Calculated properties

In experiments on CoRbF3 (phase not stated), the ordered moment is 3 μB (for Co, 4.2 K). When cubic perovskite CoRbF₃ is calculated with RPBE, the spin moment of Co is 2.56 μB.